crystal  symmetry  functional  result
orthorhombic rubidium triiodide (RbI3)  Pnma  r²SCAN+SOC  valence-band spin splitting 0.00 meV; valence-band linear Rashba/Dresselhaus spin-splitting coefficient 0.00 eV Å; conduction-band spin splitting 0.00 meV; conduction-band spin-splitting coefficient α 0.00 eV Å
orthorhombic La2GeO2S3  Pnma  r²SCAN+SOC  valence-band spin splitting 0.00 meV; valence-band linear Rashba/Dresselhaus spin-splitting coefficient 0.00 eV Å; conduction-band spin splitting 0.00 meV; conduction-band spin-splitting coefficient α 0.00 eV Å
α-PbO2-type zinc fluoride  -  r²SCAN+SOC  valence-band spin splitting 0.00 meV; valence-band linear Rashba/Dresselhaus spin-splitting coefficient 0.00 eV Å; conduction-band spin splitting 0.00 meV; conduction-band spin-splitting coefficient α 0.00 eV Å
tetragonal TlCu7S4  P4/n  r²SCAN+SOC  valence-band spin splitting 0.00 meV; valence-band linear Rashba/Dresselhaus spin-splitting coefficient 0.00 eV Å; conduction-band spin splitting 0.00 meV; conduction-band spin-splitting coefficient α 0.00 eV Å
CsNaV2O6  C2/c  r²SCAN+SOC  valence-band spin splitting 0.00 meV; valence-band linear Rashba/Dresselhaus spin-splitting coefficient 0.00 eV Å; conduction-band spin splitting 0.00 meV; conduction-band spin-splitting coefficient α 0.00 eV Å
Rb3(AsF6)Cl2  C2/m  r²SCAN+SOC  valence-band spin splitting 0.00 meV; valence-band linear Rashba/Dresselhaus spin-splitting coefficient 0.00 eV Å; conduction-band spin splitting 0.00 meV; conduction-band spin-splitting coefficient α 0.00 eV Å
monoclinic Cu2HfSeS2  C2/m  r²SCAN+SOC  valence-band spin splitting 0.00 meV; valence-band linear Rashba/Dresselhaus spin-splitting coefficient 0.00 eV Å; conduction-band spin splitting 0.00 meV; conduction-band spin-splitting coefficient α 0.00 eV Å
monoclinic silicon (Si)  P21/m  r²SCAN+SOC  valence-band spin splitting 0.00 meV; valence-band linear Rashba/Dresselhaus spin-splitting coefficient 0.00 eV Å; conduction-band spin splitting 0.00 meV; conduction-band spin-splitting coefficient α 0.00 eV Å
orthorhombic Li3Mg2F7  Cmc21  r²SCAN+SOC  valence-band spin splitting 0.00 meV; conduction-band spin splitting 0.00 meV
monoclinic RbTa(PO4)2  C2/m  r²SCAN+SOC  valence-band spin splitting 0.00 meV; valence-band linear Rashba/Dresselhaus spin-splitting coefficient 0.00 eV Å; conduction-band spin splitting 0.00 meV; conduction-band spin-splitting coefficient α 0.00 eV Å
C11H10N2O5  P-1  r²SCAN+SOC  valence-band spin splitting 0.00 meV; valence-band linear Rashba/Dresselhaus spin-splitting coefficient 0.00 eV Å; conduction-band spin splitting 0.00 meV; conduction-band spin-splitting coefficient α 0.00 eV Å
monoclinic Li2NbO3  C2/m  r²SCAN+SOC  valence-band spin splitting 0.00 meV; valence-band linear Rashba/Dresselhaus spin-splitting coefficient 0.00 eV Å; conduction-band spin splitting 0.00 meV; conduction-band spin-splitting coefficient α 0.00 eV Å
hexagonal strontium oxide (SrO)  P63/mmc  r²SCAN+SOC  valence-band spin splitting 0.00 meV; valence-band linear Rashba/Dresselhaus spin-splitting coefficient 0.00 eV Å; conduction-band spin splitting 0.00 meV; conduction-band spin-splitting coefficient α 0.00 eV Å
triclinic C16H10BrF3N2O  P-1  r²SCAN+SOC  valence-band spin splitting 0.00 meV; valence-band linear Rashba/Dresselhaus spin-splitting coefficient 0.00 eV Å; conduction-band spin splitting 0.00 meV; conduction-band spin-splitting coefficient α 0.00 eV Å
monoclinic YGaO3  C2/c  r²SCAN+SOC  valence-band spin splitting 0.00 meV; valence-band linear Rashba/Dresselhaus spin-splitting coefficient 0.00 eV Å; conduction-band spin splitting 0.00 meV; conduction-band spin-splitting coefficient α 0.00 eV Å
Ag2Hf(BO3)2  C2/m  r²SCAN+SOC  valence-band spin splitting 0.00 meV; valence-band linear Rashba/Dresselhaus spin-splitting coefficient 0.00 eV Å; conduction-band spin splitting 0.00 meV; conduction-band spin-splitting coefficient α 0.00 eV Å
Li(H2Se)(SeH)  C2/m  r²SCAN+SOC  valence-band spin splitting 0.00 meV; valence-band linear Rashba/Dresselhaus spin-splitting coefficient 0.00 eV Å; conduction-band spin splitting 0.00 meV; conduction-band spin-splitting coefficient α 0.00 eV Å
Na2LiInP2  Ibam  r²SCAN+SOC  valence-band spin splitting 0.00 meV; valence-band linear Rashba/Dresselhaus spin-splitting coefficient 0.00 eV Å; conduction-band spin splitting 0.00 meV; conduction-band spin-splitting coefficient α 0.00 eV Å
rhombohedral Li4InRh3O8  R-3m  r²SCAN+SOC  valence-band spin splitting 0.00 meV; valence-band linear Rashba/Dresselhaus spin-splitting coefficient 0.00 eV Å; conduction-band spin splitting 0.00 meV; conduction-band spin-splitting coefficient α 0.00 eV Å
triclinic C26H28O2S4  P-1  r²SCAN+SOC  valence-band spin splitting 0.00 meV; valence-band linear Rashba/Dresselhaus spin-splitting coefficient 0.00 eV Å; conduction-band spin splitting 0.00 meV; conduction-band spin-splitting coefficient α 0.00 eV Å
tetragonal Cs2AgCl5  I4mm  r²SCAN+SOC  valence-band spin splitting 5 meV; valence-band linear Rashba/Dresselhaus spin-splitting coefficient 0.07 eV Å; conduction-band spin splitting 4 meV
monoclinic yttrium disulfide (YS2)  P21/c  r²SCAN+SOC  valence-band spin splitting 0.00 meV; valence-band linear Rashba/Dresselhaus spin-splitting coefficient 0.00 eV Å; conduction-band spin splitting 0.00 meV; conduction-band spin-splitting coefficient α 0.00 eV Å
tetragonal Na2Li2SeS  P4mm  r²SCAN+SOC  valence-band spin splitting 0.00 meV; conduction-band spin splitting 0.00 meV
orthorhombic NaHgAsO4  Cmcm  r²SCAN+SOC  valence-band spin splitting 0.00 meV; valence-band linear Rashba/Dresselhaus spin-splitting coefficient 0.00 eV Å; conduction-band spin splitting 0.00 meV; conduction-band spin-splitting coefficient α 0.00 eV Å
monoclinic Ag3SbBr2F6  C2/m  r²SCAN+SOC  valence-band spin splitting 0.00 meV; valence-band linear Rashba/Dresselhaus spin-splitting coefficient 0.00 eV Å; conduction-band spin splitting 0.00 meV; conduction-band spin-splitting coefficient α 0.00 eV Å
C14H14Cl2N4Zn  P21  r²SCAN+SOC  valence-band spin splitting 3 meV; conduction-band spin splitting 0.00 meV
orthorhombic C2H8N6O2  Pna21  r²SCAN+SOC  valence-band spin splitting 0.00 meV; conduction-band spin splitting 0.00 meV
orthorhombic Cd(HF2)2  Fddd  r²SCAN+SOC  valence-band spin splitting 0.00 meV; valence-band linear Rashba/Dresselhaus spin-splitting coefficient 0.00 eV Å; conduction-band spin splitting 0.00 meV; conduction-band spin-splitting coefficient α 0.00 eV Å
NaTa(BO3)2  R-3  r²SCAN+SOC  valence-band spin splitting 0.00 meV; valence-band linear Rashba/Dresselhaus spin-splitting coefficient 0.00 eV Å; conduction-band spin splitting 0.00 meV; conduction-band spin-splitting coefficient α 0.00 eV Å
C12H19NO3  P1  r²SCAN+SOC  valence-band spin splitting 0.00 meV; conduction-band spin splitting 0.00 meV
orthorhombic Ba2CaOsN4  Pmmn  r²SCAN+SOC  valence-band spin splitting 0.00 meV; valence-band linear Rashba/Dresselhaus spin-splitting coefficient 0.00 eV Å; conduction-band spin splitting 0.00 meV; conduction-band spin-splitting coefficient α 0.00 eV Å
triclinic C10H10N4O2S2  P-1  r²SCAN+SOC  valence-band spin splitting 0.00 meV; valence-band linear Rashba/Dresselhaus spin-splitting coefficient 0.00 eV Å; conduction-band spin splitting 0.00 meV; conduction-band spin-splitting coefficient α 0.00 eV Å